Computed values

[PET-OMat-S (machine-learned potential)] BaCaZnTe₃ (space group Cmcm, orthorhombic): unit cell volume = 822.8 Å³, number of formula units Z = 4, volume per atom = 34.28 Å³
[DFT (r2SCAN)] Sr₂In (space group P6̄2m, hexagonal): conventional cell volume (Z = 3) = 362.4 Å³
[PET-OMat-S (machine-learned potential)] In₄AlP₄Sb (space group R3m, rhombohedral): conventional cell volume (hexagonal axes) = 814.5 Å³, number of formula units Z = 3
[DFT-PBEsol] MoPt2 (space group P6/mmm): unit cell volume (3 atoms) = 45.26 Å³, volume per atom = 15.09 Å³
[PBE+U] Li2MnP2O8 (space group C2/c): unit cell volume = 607.9 Å³, number of atoms in the cell = 52, volume per atom = 11.69 Å³
[DFT (r2SCAN)] YZn₄Ga₂ (space group Cmmm, orthorhombic): unit cell volume = 236.5 Å³, number of atoms in the cell = 14
[DFT (r2SCAN)] LaPdSi (space group P6₃/mmc, hexagonal): unit-cell volume (6 atoms) = 135.4 Å³
[DFT (r2SCAN)] La₂Ir₅Ge₃ (space group Ibam, orthorhombic): unit cell volume (Z = 4) = 750.0 Å³, volume per atom = 18.75 Å³
[PET-MAD-S 1.6 (machine-learned potential)] SrNiO₃ (strontium nickelate) (space group P6₃mc, hexagonal): unit cell volume (10 atoms) = 119.9 Å³, volume per atom = 11.99 Å³
[SevenNet-l3i5 (machine-learned potential)] Sb₂SeO₆ (space group Ccce, orthorhombic): volume of the unit cell (36 atoms) = 482.8 Å³
[WC] trigonal tellurium: volume of the unit cell = 95.73 Å³, number of atoms in the cell = 3, volume per atom = 31.91 Å³
[r2SCAN+rVV10] Zn₂GaO₃(NO₃) (space group Ima2, orthorhombic): unit cell volume = 461.2 Å³, number of formula units Z = 4
[DFT (r2SCAN)] Ag₄Cu₄BiSb₃ (space group P4̄3m, cubic): volume of the conventional unit cell = 238.4 Å³, number of formula units Z = 1
[DFT-PBEsol] Sr₂NiSi₃ (space group P6̄2m, hexagonal): unit-cell volume = 383.4 Å³, number of formula units Z = 3, volume per atom = 21.30 Å³
[DFT-PBEsol] W₃Mo (space group Pm3̄n, cubic): unit cell volume (8 atoms) = 127.0 Å³
[DFT-PBEsol] BaAlGaO₄ (space group P6₃, hexagonal): unit cell volume = 213.2 Å³, number of atoms in the cell = 14, volume per atom = 15.23 Å³
[MS1] Pt₂AuAl (space group P4/mmm, tetragonal): conventional cell volume (Z = 1) = 59.72 Å³, volume per atom = 14.93 Å³
[DFT (r2SCAN)] CuSiO (space group P1, triclinic): unit cell volume = 1086 Å³, number of atoms in the cell = 78
[hybrid DFT (HSE06)] perovskite KMgF3 (space group Pm-3m): unit cell volume = 64.25 Å³, number of atoms in the cell = 5
[RPBE] Ba3CdInSb4 (space group Cm): volume of the unit cell = 677.3 Å³, number of atoms in the cell = 18
[r2SCAN+D3(BJ)] CO2 (space group Pa-3): cell volume V = 166.0 Å³, number of formula units Z = 4
[DFT (r2SCAN)] CsCl-type LaAg: cell volume V (2 atoms) = 55.56 Å³
[SevenNet-0 (machine-learned potential)] TaW₃CN₃ (space group P3m1, trigonal): unit cell volume = 99.74 Å³, number of formula units Z = 1
[DFT (r2SCAN)] Al₃SbO₇ (space group R3m, rhombohedral): conventional cell volume (hexagonal axes, Z = 3) = 370.2 Å³